r²SCAN+rVV10 predicts that NaAsS2 (P21/c) has a modulus of rigidity (G) of 11 GPa and an E-modulus of 29 GPa. r²SCAN+rVV10 predicts that CdInSbSe (R3m) has a m_h (∥ ab) of 0.26 mₑ and a hole eff. mass (c direction) of 2.1 mₑ.